First-principles data

PBE run on Au3NaS2 in C2/m finished: unit-cell volume = 595.5 Å³, number of atoms in the cell = 24
PET-OMat-S (machine-learned potential) run on PtS2 in Pnnm finished: conventional cell volume = 109.0 Å³, number of formula units Z = 2, volume per atom = 18.17 Å³
PET-OMAD-S (machine-learned potential) run on ferroelectric NbLiO3 in R3c finished: unit cell volume (hexagonal axes, Z = 6) = 315.5 Å³
LDA run on TaYC2 in R-3m finished: unit cell volume (hexagonal axes) = 151.7 Å³, number of formula units Z = 3, volume per atom = 12.64 Å³
HSE06+D3 run on orthorhombic Sb2Se3 finished: unit cell volume (Z = 4) = 551.9 Å³, volume per atom = 27.59 Å³
HSE06 run on NaTiS2 in P-3m1 finished: cell volume V (4 atoms) = 71.48 Å³, volume per atom = 17.87 Å³
LAK run on Ag2SrSi2 in I4/mmm finished: conventional cell volume = 212.2 Å³, number of atoms in the cell = 10, volume per atom = 21.22 Å³
r2SCAN run on InCu2CaS4 in I-42m finished: volume of the conventional unit cell = 318.6 Å³, number of atoms in the cell = 16
LDA run on Ge4SnSi2C in Pm finished: unit cell volume = 158.4 Å³, number of atoms in the cell = 8
MACE-MPA-0 (machine-learned potential) run on In4ZnCdO8 in F-43m finished: unit cell volume = 776.1 Å³, number of formula units Z = 4
PET-OMat-S+D3(BJ) (machine-learned potential) run on SnCl4 in P2/c finished: unit-cell volume (Z = 2) = 273.3 Å³
r2SCAN+D3(BJ)-ATM run on Sn4Cu3Au4Pd in C2/m finished: unit cell volume (Z = 2) = 434.0 Å³
r2SCAN run on Pt5ZrSc4 in P4/mmm finished: unit-cell volume = 178.9 Å³, number of atoms in the cell = 10
HSE06 run on TaAl2LiO6 in R-3 finished: volume of the conventional unit cell (hexagonal axes, 30 atoms) = 304.3 Å³, volume per atom = 10.14 Å³
PBEsol run on CoTa in Pm-3m (remark: not the ground state) finished: cell volume V = 27.82 Å³, number of atoms in the cell = 2
MACE-MPA-0+D3(BJ) (machine-learned potential) run on HfTeHI in R3m finished: volume of the conventional unit cell (hexagonal axes) = 263.4 Å³, number of atoms in the cell = 12
r2SCAN run on Mg5CdLa8Ge2 in I4/mmm finished: unit cell volume = 956.6 Å³, number of atoms in the cell = 32, volume per atom = 29.89 Å³
PBEsol run on Ni3Zn2Si in R-3m finished: unit cell volume (hexagonal axes) = 213.7 Å³, number of atoms in the cell = 18, volume per atom = 11.87 Å³
r2SCAN run on Rb2O2 in Immm finished: conventional cell volume (Z = 2) = 176.8 Å³
r2SCAN+U run on Cr4Sb3AsO16 in Immm finished: volume of the conventional unit cell = 503.0 Å³, number of atoms in the cell = 48
rev-vdW-DF2 run on PbZnSSe in P-6m2 finished: unit cell volume = 235.0 Å³, number of formula units Z = 2
r2SCAN run on Sb4Te3 in R-3m finished: unit-cell volume (hexagonal axes, 21 atoms) = 696.9 Å³
PBEsol+D3(BJ) run on BeSrAsH in P3m1 finished: volume of the unit cell = 60.69 Å³, number of formula units Z = 1
r2SCAN run on Cu4Br3Cl in Pm-3m finished: volume of the unit cell (8 atoms) = 148.1 Å³
r2SCAN run on RuZr2Si2 in P4/mbm finished: unit cell volume (10 atoms) = 166.5 Å³
HSE06 run on HfBaF6 in Cmme finished: unit cell volume (32 atoms) = 482.2 Å³
PET-OMAD-S (machine-learned potential) run on ZnSe finished: unit cell volume (Z = 4) = 179.0 Å³
r2SCAN run on Rh5Co2Zr in P4/mmm finished: volume of the unit cell (Z = 1) = 111.8 Å³
HSE06 run on fluorite-type BaBr2 in Fm-3m finished: unit cell volume (Z = 4) = 460.7 Å³, volume per atom = 38.40 Å³
LDA run on tetragonal SrHfO3 in I4/mcm finished: unit cell volume (20 atoms) = 261.4 Å³, volume per atom = 13.07 Å³
r2SCAN+rVV10 run on AgLi3Te2 in P-4m2 finished: conventional cell volume (Z = 1) = 139.0 Å³
r2SCAN run on Hg2Pb2SeTe3 in Pmm2 finished: conventional cell volume = 243.5 Å³, number of formula units Z = 1, volume per atom = 30.44 Å³